Calculated properties

r²SCAN run on Ba3PdSn3 in C2/m finished: Sn 5p orbital occupancy per atom = 3.5, mean energy of the filled tin 5p states measured from the Fermi level = -1.66 eV
r²SCAN run on CIn2Zr6 in P4/mmm finished: Zr 4d orbital occupancy per atom = 3.0, mean energy of the filled zirconium 4d states measured from the Fermi level = -1.86 eV, In 5s orbital occupancy per atom = 1.1, mean energy of the filled indium 5s states measured from the Fermi level = -6.40 eV, In 5p orbital occupancy per atom = 2.5, mean energy of the filled indium 5p states measured from the Fermi level = -2.39 eV
r2SCAN+rVV10 run on PbBAsS4 in P21 finished: Pb 6s orbital occupancy per atom = 1.9, occupied Pb 6s band centre relative to the VBM = -6.72 eV, Pb 6p orbital occupancy per atom = 1.5, B 2p orbital occupancy per atom = 2.3, As 4s orbital occupancy per atom = 1.8, occupied As 4s band centre relative to the VBM = -9.75 eV
r²SCAN run on B6Nb2Ti3 in Cmmm finished: Ti 3d orbital occupancy per atom = 2.8, mean energy of the filled titanium 3d states measured from the Fermi level = -2.09 eV, Nb 4d orbital occupancy per atom = 4.1, mean energy of the filled niobium 4d states measured from the Fermi level = -2.60 eV, B 2p orbital occupancy per atom = 2.6, mean energy of the filled boron 2p states measured from the Fermi level = -4.02 eV
r²SCAN run on CuAu6In3 in R-3 finished: In 5p orbital occupancy per atom = 2.3, mean energy of the filled indium 5p states measured from the Fermi level = -3.92 eV
r²SCAN run on ScY3Zn2 in Pmc21 finished: Y 4d orbital occupancy per atom = 2.4, mean energy of the filled yttrium 4d states measured from the Fermi level = -1.39 eV, Sc 3d orbital occupancy per atom = 1.8, mean energy of the filled scandium 3d states measured from the Fermi level = -1.05 eV, Zn 3d orbital occupancy per atom = 9.9, mean energy of the filled zinc 3d states measured from the Fermi level = -7.13 eV
r2SCAN+rVV10 run on C3H4KN3OS3 in P-1 finished: K 3p orbital occupancy per atom = 6.0, occupied K 3p band centre relative to the VBM = -12.33 eV, C 2p orbital occupancy per atom = 2.1, occupied C 2p band centre relative to the VBM = -6.56 eV, O 2p orbital occupancy per atom = 5.0, occupied O 2p band centre relative to the VBM = -4.57 eV
r²SCAN run on NpOSe in P4/nmm finished: Np 6d orbital occupancy per atom = 1.6, mean energy of the filled neptunium 6d states measured from the Fermi level = -4.00 eV, Np 5f orbital occupancy per atom = 3.9, mean energy of the filled neptunium 5f states measured from the Fermi level = -1.25 eV, O 2p orbital occupancy per atom = 4.6, mean energy of the filled oxygen 2p states measured from the Fermi level = -4.81 eV
r²SCAN run on NaO8PrSe2 in P-1 finished: Pr 5d orbital occupancy per atom = 1.1, occupied Pr 5d band centre relative to the VBM = -3.12 eV, Se 4p orbital occupancy per atom = 1.4, occupied Se 4p band centre relative to the VBM = -5.26 eV, O 2p orbital occupancy per atom = 4.9, occupied O 2p band centre relative to the VBM = -2.14 eV
r²SCAN run on Hf4In3N3Ti2 in C2/c finished: Hf 5d orbital occupancy per atom = 2.8, mean energy of the filled hafnium 5d states measured from the Fermi level = -3.14 eV, Ti 3d orbital occupancy per atom = 2.7, mean energy of the filled titanium 3d states measured from the Fermi level = -2.30 eV, In 5s orbital occupancy per atom = 1.1, mean energy of the filled indium 5s states measured from the Fermi level = -6.02 eV
r²SCAN run on IrLaSn2 in Cmcm finished: Sn 5s orbital occupancy per atom = 1.4, mean energy of the filled tin 5s states measured from the Fermi level = -7.77 eV, Sn 5p orbital occupancy per atom = 2.6, mean energy of the filled tin 5p states measured from the Fermi level = -3.24 eV
r²SCAN run on AgNdPb in P63mc finished: Nd 5d orbital occupancy per atom = 2.2, mean energy of the filled neodymium 5d states measured from the Fermi level = -2.28 eV, Ag 4d orbital occupancy per atom = 9.8, mean energy of the filled silver 4d states measured from the Fermi level = -5.30 eV, Pb 6s orbital occupancy per atom = 1.5, mean energy of the filled lead 6s states measured from the Fermi level = -9.19 eV